Simulation summary

monoclinic La2Ir2Si in C2/c by DFT-r2SCAN => calculated E_gap 0.00 eV
rhombohedral Sc4Pd2CuGa in R-3m by DFT-r2SCAN => ratio of absorption cross-section to particle volume for a small sphere suspended in water at wavelengths of 400 to 700 nm 24 μm²/μm³, ratio of absorption cross-section to particle volume for a small sphere suspended in water at wavelengths of 700 to 1350 nm 9.6 μm²/μm³
monoclinic Y4Si3Ge in Cm by DFT-HSE06 => calculated E_gap 0.00 eV
ZnSc2Se4 in Fd-3m by HSE06+SOC => undoped electrical conductivity over relaxation time at 600 K 0.00087 ×10¹⁸ per Ω m s, undoped electrical conductivity over relaxation time at 900 K 0.025 ×10¹⁸ per Ω m s
Im-3m Nb(100) on R-3m Ba3Nb2O8(01-12) by r²SCAN+rVV10 (remark: this method failed a lab check: work of separation) => W_sep 1.47 J/m2
trigonal NbMoS3Se in P3m1, +1.5% uniaxial strain along [11-20], other dimensions held by rVV10 => lowest ω_opt(Γ) (< 0 if imaginary) 22.24 cm-1
AlAs0.0625P0.0625Sb0.875/InAs on GaSb(001) by HSE06+SOC => conduction-band offset (InAs minus AlAs0.0625P0.0625Sb0.875) -1.320 eV, valence-band offset (AlAs0.0625P0.0625Sb0.875 minus InAs) 0.137 eV, calculated band gap E_g of AlAs0.0625P0.0625Sb0.875 1.446 eV, calculated band gap E_g of InAs 0.263 eV
orthorhombic SrLu2O4 in Pnma by DFT-r2SCAN => average volume per atom 14.0 Å³/atom
YCuBC in P4/nmm by optB88-vdW => average volume per atom 12.7 Å³/atom
triclinic Lu5ScIrO12 in P1 by MACE-MPA-0+D3(BJ) (machine-learned potential) => bulk modulus B_0 159 GPa
Sr4Hf3Si(BO3)8 in P-1, (2-11) surface by r²SCAN+rVV10 (remark: about 0.7 eV less on a face of like energy) => depth of the valence band maximum below the vacuum level in semilocal DFT 7.79 eV, surface EA (semi-local DFT) 1.92 eV
orthorhombic Fe7Al8 in C222_1 by DFT-r2SCAN => enthalpy of formation -0.22 eV per atom
tetragonal InHCl in I4/mmm by DFT (LDA) (remark: doubtful: it relaxed to a cell whose proportions differ from the given one's by over 8%) => average volume per atom 21.4 Å³/atom
magnesite (MgCO3) by the study of doping limits (r²SCAN+rVV10, against HSE06's band edges) => E_pin(p-type) − E_VBM 0.28 eV, n-type doping limit (E_CBM − E_F) 1.79 eV
CsBi in P21/c by r²SCAN+rVV10 => calculated lowest direct bandgap 0.46 eV, calculated energy gap including spin-orbit interaction 0.38 eV
orthorhombic Cs2SnTe4 in Pnma by DD-RSH-CAM with spin-orbit coupling => calculated E_gap 1.33 eV
tetragonal YPt2GeSi in P4/nmm by DFT-r2SCAN => product of resistivity and electron mean free path along the least favourable axis 20.0 ×10⁻¹⁶ Ω m²
rhombohedral MoS2 by an optimally tuned hybrid with spin-orbit coupling => calculated E_gap 1.28 eV
triclinic C16H16O3 in P-1 by r²SCAN+rVV10 => C–H nearest-neighbor distance 1.08 Å, NN C–C separation 1.21 Å, C–O nearest-neighbor distance 1.36 Å
rhombohedral InGeTe3 in R-3, iodine substitutional on tellurium, in the growth that favours it most by r²SCAN+rVV10 with HSE06 band edges => formation energy at the VBM for charge state +1 0.18 eV, formation energy at the VBM for charge state 0 1.32 eV, formation energy at the VBM for charge state -1 2.51 eV
AlGeP in P3m1 by SCAN+rVV10 => enthalpy of formation -0.43 eV per atom
monoclinic Zn2InNbN4 in Pm by r²SCAN+rVV10 => magnetization M 0.00 μB/atom
hexagonal Hf2S (10-10) deposited on tetragonal PtS (100) by r²SCAN+rVV10 (remark: this method failed a lab check: work of separation) => W_sep 3.21 J/m2
cubic MgZrFe4 in F-43m by r²SCAN+SOC => zirconium orbital moment m_orb for S ∥ a -0.020 μ_B, iron orbital moment m_orb for S ∥ a 0.044 μ_B